Computed values

When BaSr2Au2 in P4/mbm is calculated with r²SCAN, the bare intraband plasma frequency ħω_p is 2.11 eV, the lowest plasmon energy is 7.98 eV, the Q<sub>LSP</sub> (−ε′/ε″) at 633 nm is 0.79, the solar absorptance of an opaque sample is 40 %, the T<sub>lum</sub> (film thickness 10 nm) is 49 % and the hyperbolic spectral bandwidth Δ(ħω) is 0.00 eV.

When NaZnF3 in Pnma is calculated with r²SCAN, the wavenumber ν̃ of the most intense IR line is 235 cm^-1, the integrated molar absorption coefficient of the strongest IR band is 163 km/mol, the infrared intensity sum is 993 km/mol and the maximum polar-mode LO frequency ω<sub>LO</sub> is 503 cm^-1.

When α-germanium(II) sulfide is calculated with r²SCAN+rVV10, the bulk elastic modulus is 38 GPa. In the lab, it shows a bulk modulus of 40.7 GPa (alpha-SnS type).

We ran r²SCAN on Ca<sub>4</sub>ZrN<sub>4</sub> in P-1 and found that its second-order elastic constant C<sub>44</sub> is 31.1 GPa, its second-order elastic constant C<sub>55</sub> is 40.6 GPa, its second-order elastic constant C<sub>66</sub> is 49.1 GPa, its second-order elastic constant C<sub>14</sub> is -4.8 GPa, its second-order elastic constant C<sub>15</sub> is -9.8 GPa and its second-order elastic constant C<sub>16</sub> is -5.2 GPa.

When the (100) face of magnesium tetraborate in Cmcm is calculated with r²SCAN+rVV10, the surface formation energy is 1.2 J m⁻².

When SnSi<sub>7</sub> in R3 is calculated with GGA-PBEsol (remark: doubtful: differences from other cells or methods may come from unequal k-meshes, smearings or other settings), the mean linear expansion coefficient α at 300 K is -1.450 ppm/°C and the heat-capacity-weighted average of the mode Grüneisen parameters at 300 K is -0.176.

When an O-on-I substitution (O<sub>I</sub>) in Rb<sub>3</sub>Tl<sub>2</sub>I<sub>5</sub> in C2/m (Wyck. 2c, x/a = 0, y/b = 0, z/c = 0.5) is calculated with r²SCAN+rVV10 with HSE06 band edges, the number of unpaired electrons in the +1 charge state is 0.00, the number of unpaired electrons in the 0 charge state is 1 and the number of unpaired electrons in the -1 charge state is 0.00.

When C<sub>18</sub>H<sub>12</sub>CuS<sub>12</sub> in P-1 is calculated with r²SCAN+rVV10, the nearest-neighbour C–H distance is 1.09 Å, the distance between nearest carbon atoms is 1.35 Å, the nearest-neighbour C–S distance is 1.71 Å and the nearest-neighbour Cu–S distance is 2.28 Å.

When the O 1s core level of α-zinc pyrovanadate in C2/c is calculated with HSE, the core-level-to-VBM binding energy difference is 526.83 eV.

We ran r²SCAN on YScS3 in Pnma and found that its ΔE<sub>hull</sub> is 11 meV per atom, its energy of cohesion is 5.70 eV atom⁻¹ and its ρ<sub>calc</sub> is 3.59 g cm⁻³. Experiment gives YScS3 (orthorhombic, Pna21) a density of 3.63 g/cm³ (single crystal, X-ray density).

When A7 elemental phosphorus is calculated with r²SCAN+rVV10, the modulus of elasticity in shear is 66 GPa and the Young's modulus is 149 GPa. Experiment gives P (plastic crystal phase) a shear modulus of 1.8 GPa. Experiment gives P (white, I-43m) a Young's modulus of 4.61 GPa.

When La<sub>2</sub>GaSi in Amm2 is calculated with r²SCAN, the nearest-neighbour Ga–Si distance is 2.57 Å, the nearest-neighbour La–Ga distance is 3.20 Å and the nearest-neighbour La–Si distance is 3.20 Å.

We ran MACE-MPA-0 (machine-learned potential) on Fe2AlSi in P4/mmm (-3.6% biaxial strain in the (100) plane, other dimensions held) and found that its strain energy per atom is 55.23 meV per atom and its average in-plane stress (tensile positive) is -25.48 GPa.

We ran r²SCAN on BaAl4O7 in C2/c (at 300 K) and found that its median mean free path of heat carriers is 47 nm, its median phonon group velocity (heat-carrying modes) is 3.0 km s⁻¹ and its median relaxation time τ of the heat carriers is 16 ps.

When cadmium selenochromite spinel is calculated with HSEsol, the aggregate shear modulus is 30.3 GPa, the E (polycrystalline average) is 80.6 GPa, the polycrystalline Poisson's ratio ν is 0.330, the single-crystal elastic constant C11 is 106 GPa, the single-crystal elastic constant C12 is 65.5 GPa and the single-crystal elastic constant C13 is 65.5 GPa.

We ran r²SCAN+rVV10 on amorphous In77Zn23 oxide (remark: a learned potential made the glass; this method failed its lab check; its conductivities tend to be low) and found that its AF thermal conductivity at 100 K is 0.462 W m-1 K-1, its AF thermal conductivity at 150 K is 0.599 W m-1 K-1, its AF thermal conductivity at 200 K is 0.693 W m-1 K-1, its AF thermal conductivity at 250 K is 0.755 W m-1 K-1, its AF thermal conductivity at 400 K is 0.848 W m-1 K-1 and its AF thermal conductivity at 500 K is 0.875 W m-1 K-1.

We ran r²SCAN on the (10-10) face of Ba<sub>2</sub>InRuO<sub>6</sub> in P-3m1 (top layer BaO (out of Ba<sub>2</sub>InRuO), then 2 O, BaInRu (out of Ba<sub>2</sub>InRuO) and O, from the bulk band edges) and found that its CBM depth below vacuum is 2.5 eV.

We ran r²SCAN+U shifted to the HSE06 gap on Cs<sub>3</sub>K<sub>2</sub>VF<sub>9</sub> in C2/m and found that its long-wavelength limit of the optical refractive index n<sub>∞</sub> is 1.49, its high-frequency dielectric constant is 2.23, its refractive index at 589 nm is 1.51, its double refraction at long wavelengths is 0.011, its birefringence at a wavelength of 589 nm is 0.012 and its Abbe value is 62.

When Sc<sub>3</sub>Zn<sub>7</sub>Ga<sub>2</sub> in R-3m is calculated with r²SCAN, the cell volume per atom is 16 A^3/atom.

We ran r²SCAN+U on Li<sub>2</sub>PuMo<sub>2</sub>O<sub>10</sub> in P-1 and found that its nearest-neighbour Mo–O distance is 1.75 Å, its nearest-neighbour Pu–O distance is 1.76 Å and its nearest-neighbour Li–O distance is 2.00 Å.

When C<sub>8</sub>H<sub>9</sub>NO<sub>6</sub> in Pc is calculated with r²SCAN+rVV10 shifted to the HSE06 gap, the long-wavelength limit of the optical refractive index n<sub>∞</sub> is 1.68, the high-frequency dielectric constant is 2.81, the refractive index at 589 nm is 1.70, the double refraction at long wavelengths is 0.339, the birefringence at a wavelength of 589 nm is 0.368 and the Abbe value is 35.

When the 121Sb Mössbauer spectrum of Pd<sub>8</sub>Al<sub>2</sub>Sb in Imm2 is calculated with r²SCAN, the δ<sub>IS</sub> (Sb, rel. to InSb) is 1.82 mm/s and the antimony nuclear quadrupole coupling e²Qq is 0.18 mm/s.

When LiIr<sub>3</sub> in Imm2 is calculated with r²SCAN, the RMS Fermi velocity v<sub>F</sub>,rms is 5.61 10⁵ m/s, the ω<sub>p</sub>,a is 7.77 eV, the ω<sub>p</sub> (E ∥ b) is 4.78 eV and the intraband plasma frequency for c-axis polarisation is 5.69 eV.

We ran r²SCAN+rVV10 on Cs<sub>2</sub>Cd<sub>3</sub>S<sub>4</sub> in Ibam and found that its E<sub>f</sub> is -1.1 eV atom⁻¹.